Computed values

- Ti5Ru4Al [P4/mmm]: DFT (PBEsol) lowest optical phonon at the zone centre (negative if imaginary) 73.28 cm⁻¹
- Cd3ZnS3Te [R3m]: hybrid DFT (HSE06) lowest optical phonon at the zone centre (negative if imaginary) 50.79 cm⁻¹
- SnPS3 [R-3], uniaxially strained by -3% along [11-20], zero transverse strain: r2SCAN+rVV10 lowest optical phonon at the zone centre (negative if imaginary) 49.88 cm⁻¹
- AgCu5 [P4/mmm]: MACE-MPA-0 (machine-learned potential) lowest optical phonon at the zone centre (negative if imaginary) 74.96 cm⁻¹
- Mo7Ir [I4/mmm]: PET-OMat-S (machine-learned potential) lowest optical phonon at the zone centre (negative if imaginary) 56.83 cm⁻¹
- La3YBi4 [Cmmm], +6.75% shear deformation between [100] and [001]: DFT (PBEsol) lowest optical phonon at the zone centre (negative if imaginary) 42.74 cm⁻¹
- BaSrTe2O6 [R-3]: MACE-MPA-0+D3(BJ) (machine-learned potential) lowest optical phonon at the zone centre (negative if imaginary) 74.47 cm⁻¹
- TiMn2Ga [Fm-3m], on the lattice of WMn2Ga: DFT (r2SCAN) (remark: doubtful) lowest optical phonon at the zone centre (negative if imaginary) 185.0 cm⁻¹
- Zn2Y2Cu2As3P [Cm], -1% biaxial strain in the (001) plane: PET-OMAD-S (machine-learned potential) lowest optical phonon at the zone centre (negative if imaginary) 57.48 cm⁻¹
- Ag5Sn [P-62m], +1% biaxial strain in the (0001) plane: DFT (r2SCAN) lowest optical phonon at the zone centre (negative if imaginary) 63.48 cm⁻¹
- ZnPb4Se2Te3 [I-4m2], lattice parameters set to ZnHg4Se2Te3 values: DFT (r2SCAN) lowest optical phonon at the zone centre (negative if imaginary) -73.39 cm⁻¹
- Cs3H2F [Immm], P = 1.5 GPa: MACE-MPA-0 (machine-learned potential) lowest optical phonon at the zone centre (negative if imaginary) 46.15 cm⁻¹
- TaBTe [R-3m]: r2SCAN+D3(BJ) lowest optical phonon at the zone centre (negative if imaginary) 77.43 cm⁻¹
- Pb4CdS5 [I4/m]: DFT (PBEsol) lowest optical phonon at the zone centre (negative if imaginary) -37.58 cm⁻¹
- TaW4 [R-3m], (11-20) in-plane biaxial strain of +1%: hybrid DFT (HSE06) lowest optical phonon at the zone centre (negative if imaginary) 165.8 cm⁻¹
- RbZnAs [P63/mmc]: DFT (PBEsol) lowest optical phonon at the zone centre (negative if imaginary) 44.75 cm⁻¹
- MnPtNi2 [P4/mmm]: SevenNet-0 (machine-learned potential) lowest optical phonon at the zone centre (negative if imaginary) 73.06 cm⁻¹
- BaMgTe2 [R-3m]: PET-MAD-S 1.6 (machine-learned potential) lowest optical phonon at the zone centre (negative if imaginary) 83.94 cm⁻¹
- Hf2Mn3Fe [R-3m], uniaxial strain ∥ [0001]: -1%: DFT (PBEsol) lowest optical phonon at the zone centre (negative if imaginary) 139.9 cm⁻¹
- Fr2Mn2BrCl5 [Amm2]: DFT (PBEsol) (remark: not the ground state) lowest optical phonon at the zone centre (negative if imaginary) 24.25 cm⁻¹
- Ba2CaSbBr2Cl [P4/mmm]: rev-vdW-DF2 lowest optical phonon at the zone centre (negative if imaginary) -55.22 cm⁻¹
- V2Al [Cmcm], (010) biaxial strain, ε∥ = +3%, ε⊥ = 0: DFT (r2SCAN) lowest optical phonon at the zone centre (negative if imaginary) 141.7 cm⁻¹
- Ir2CuZn [P4mm]: PET-MAD-S 1.6 (machine-learned potential) lowest optical phonon at the zone centre (negative if imaginary) 106.8 cm⁻¹
- CdHgZn2S4 [Cm], uniaxial strain ∥ [010]: +0.75%: DFT (r2SCAN) lowest optical phonon at the zone centre (negative if imaginary) 27.03 cm⁻¹, mean electronic relative permittivity 6.099, long-wavelength refractive index (mean over directions) 2.470